First-principles data

compound, space group, method, remark, result
TiNb3C2P2, P3m1, PBEsol, -, unit cell volume 104.3 Å³; number of formula units Z 1
AlGaS3, R32, PBEsol, -, cell volume (hexagonal axes) 525.7 Å³; number of atoms in the cell 30
K3SeF, Pm-3m, PBEsol, -, cell volume 130.6 Å³; number of atoms in the cell 5; volume per atom 26.12 Å³
MgHfPt2Sb2, I-42d, optB86b-vdW, -, unit cell volume (Z = 4) 511.7 Å³
Ga2GeS, I-42d, r2SCAN, -, conventional cell volume (Z = 4) 353.1 Å³
triclinic CuWO4, -, MACE-MPA-0 (machine-learned potential), not the ground state, unit-cell volume 142.7 Å³; number of formula units Z 2; volume per atom 11.89 Å³
Al3C, P6_322, r2SCAN, -, unit cell volume 105.5 Å³; number of atoms in the cell 8
ordered Ga0.4Al0.6N, I4/mmm, SevenNet-0 (machine-learned potential), -, cell volume 176.2 Å³; number of atoms in the cell 20
Li6Nb4Mn5H30, I-4, r2SCAN, -, conventional cell volume 593.1 Å³; number of formula units Z 2
CaMgO2, P4/mmm, PBEsol, -, unit-cell volume (4 atoms) 46.82 Å³; volume per atom 11.71 Å³
Ga3NAs2, P3m1, PET-OMAD-S (machine-learned potential), -, conventional cell volume (6 atoms) 112.2 Å³
Cu2Co2Cl6IBr, P1, MACE-MPA-0 (machine-learned potential), -, unit cell volume 368.9 Å³; number of formula units Z 1
Ca2Mg9Rh4, I4/mmm, r2SCAN, -, unit-cell volume (Z = 4) 1148 Å³; volume per atom 19.14 Å³
Rb5Na2Ag8V5O20, I-4, r2SCAN+rVV10, -, unit-cell volume (80 atoms) 1235 Å³
LuTaO4, P21, SCAN, -, unit cell volume (12 atoms) 138.2 Å³
ordered Cd0.5Zn0.5Br2, I4_1cd, r2SCAN+rVV10, -, unit cell volume (96 atoms) 2940 Å³